| formula | symmetry | method | net spin moment [Bohr magnetons per atom] |
|---|---|---|---|
| MnPd2Pt5 | I4/mmm | r2SCAN meta-GGA | 0.67 |
| InTaSe2 | No. 194 | r2SCAN meta-GGA | 0.00 |